First-principles data

We ran DFT-PBEsol on LaNiRuGe2 in I-4m2 and found that its lowest Γ-point phonon frequency excluding acoustic modes (imaginary reported as negative) is 122.8 cm⁻¹, its ρ_ph(300 K) in the ab plane is 30.54 μΩ cm, its phonon-induced electrical resistivity in the c direction at 300 K is 13.34 μΩ cm, its electron-phonon coupling parameter is 0.277 and its electron mean free path (EMFP) at 300 K is 7.663 nm.

When TlTbS2 in R-3m (at 300 K) is calculated with r2SCAN+rVV10, the phonon frequency below which 50% of the heat is carried for a grain size of 100 nm is 83 cm⁻¹ and the phonon frequency below which 90% of the heat is carried for a grain size of 100 nm is 188 cm⁻¹.

When KZrF5 in P-1 is calculated with r2SCAN shifted to the HSE06 gap, the refractive index n for 589 nm light polarised at 45° to the c axis is 1.52, the refractive index for 589 nm light polarised at an angle of 57° to the a-axis is 1.53 and the refractive index for 589 nm light polarised at an angle of 33° to the a-axis is 1.57.

When PtNi2Co3 in P4/mmm is calculated with r2SCAN+rVV10, the mean density of states in a window of roughly ±0.2 eV centred on E_F is 0.790 states/eV per atom, the degree of spin polarisation around E_F is -62.18 % and the largest local magnetic moment (spin contribution) is 2.033 Bohr magnetons.

When LaNiRhGaAs in P4/nmm is calculated with DFT-r2SCAN, the distance between the nearest nickel and arsenic atoms is 2.42 Å, the distance between the nearest rhodium and arsenic atoms is 2.50 Å, the distance between the nearest rhodium and gallium atoms is 2.51 Å and the distance between the nearest lanthanum and nickel atoms is 3.18 Å.

We ran DFT-HSE06 on TlPbSbCl6 in P-31c and found that its calculated band gap is 3.25 eV.

We ran r2SCAN+rVV10 on Sr2CaAg3Bi4 in P-4m2 and found that its 4d-projected electron count per Ag site in the occupied bands is 9.9, its occupied Ag 4d band center relative to the Fermi level is -5.19 eV, its 6s-projected electron count per Bi site in the occupied bands is 1.9, its occupied Bi 6s band center relative to the Fermi level is -11.21 eV, its 6p-projected electron count per Bi site in the occupied bands is 4.2 and its occupied Bi 6p band center relative to the Fermi level is -2.67 eV.

When CaRu3B2 in P6/mmm is calculated with DFT-r2SCAN, the real part of the relative permittivity at 633 nm is -3.2 and the ε_2 at 633 nm is 9.2.

When a Ge self-interstitial in LiCa7Ge3H3 in Pnma is calculated with r2SCAN with HSE06 band edges, the zero-phonon line for electron capture in charge state +1 is 0.92 eV, the reorganisation energy λ for electron capture by a centre of charge +1 is 0.24 eV, the average phonon energy for electron capture in charge state +1 is 33 meV, the HR factor S, lower limit (e⁻ capture, charge state +1) is 7.4, the classical barrier height E_b for radiationless electron capture at defect charge +1 is 0.47 eV and the PL peak position for radiative electron capture by the +1 charge state is 0.68 eV.

We ran r2SCAN with HSE06 band edges on O vacancy in ilmenite-type CuVO3 in R-3 (remark: further charges may be stable) and found that its unpaired electron number in the q = +2 state is 0.00 and its unpaired electron number in the q = +1 state is 1.

When SrPd(SeO3)2 in C2/c is calculated with r2SCAN with spin–orbit coupling, the valence-band spin-splitting energy is 0.00 meV, the valence-band spin-splitting strength α_v is 0.00 eV Å, the CB spin splitting is 0.00 meV and the conduction band spin splitting parameter α_c is 0.00 eV Å.

We ran DFT-r2SCAN on NiCu4Zn5 in P4/mmm and found that its Ni 3d contribution to N(E_F) in states per eV per Ni atom is 0.80, its Cu 3d contribution to N(E_F) in states per eV per Cu atom is 0.069 and its Zn 3d contribution to N(E_F) in states per eV per Zn atom is 0.008.

When C13H17NO2S in P-1 is calculated with r2SCAN+rVV10, the energy above the ground-state hull is 155 meV per atom, the cohesive energy (E_coh) is 4.70 eV atom⁻¹ and the mass per unit volume is 1.37 g/cm³.

We ran r2SCAN+rVV10 on the SrO-terminated SrTiO3(001)–Ni(111) interface (remark: this method failed a lab check: a work of adhesion's change between two substrates) and found that its work of separation is 1.03 J/m^2, its min(W_sep, 2γ_metal) is 1.03 J/m^2 and its contact angle is 126 °.

When BaLaMg10 in Pmmm is calculated with DFT-r2SCAN, the formation energy is -0.08 eV atom⁻¹.

When MgIr3B4 in Cmcm is calculated with DFT-r2SCAN, the ε″ (interband, 0.5 eV) is 25, the ε″ (interband, 0.75 eV) is 8.5, the ε″ (interband, 1 eV) is 8.7, the ε″ (interband, 1.25 eV) is 8.7, the ε″ (interband, 1.5 eV) is 9.9 and the ε″ (interband, 2 eV) is 14.